First-principles data

YPdIn (P-62m)
functional: DFT-r2SCAN
heat capacity at 50 K and constant volume: 34.2 J/(mol K)
heat capacity at 100 K and constant volume: 59.4 J/(mol K)
heat capacity at 200 K and constant volume: 70.5 J/(mol K)
heat capacity at 298 K and constant volume: 72.9 J/(mol K)
heat capacity at 600 K and constant volume: 74.4 J/(mol K)
heat capacity at 1000 K and constant volume: 74.7 J/(mol K)

η-Nb3Fe3N (Fd-3m, #227)
functional: DFT-r2SCAN
heat capacity at 50 K and constant volume: 25.2 J/(mol K)
heat capacity at 100 K and constant volume: 81.9 J/(mol K)
heat capacity at 200 K and constant volume: 133.7 J/(mol K)
heat capacity at 298 K and constant volume: 152.6 J/(mol K)
heat capacity at 600 K and constant volume: 168.0 J/(mol K)
heat capacity at 1000 K and constant volume: 172.2 J/(mol K)

Ag2HgSiS4 (Pmn2_1, #31)
functional: DFT-r2SCAN
heat capacity at 50 K and constant volume: 72.0 J/(mol K)
heat capacity at 100 K and constant volume: 116.0 J/(mol K)
heat capacity at 200 K and constant volume: 161.6 J/(mol K)
heat capacity at 298 K and constant volume: 179.2 J/(mol K)
heat capacity at 600 K and constant volume: 193.6 J/(mol K)
heat capacity at 1000 K and constant volume: 197.6 J/(mol K)

purple plague (AuAl2)
functional: DFT-r2SCAN
heat capacity at 50 K and constant volume: 16.8 J/(mol K)
heat capacity at 100 K and constant volume: 39.3 J/(mol K)
heat capacity at 200 K and constant volume: 61.5 J/(mol K)
heat capacity at 298 K and constant volume: 68.4 J/(mol K)
heat capacity at 600 K and constant volume: 73.2 J/(mol K)
heat capacity at 1000 K and constant volume: 74.1 J/(mol K)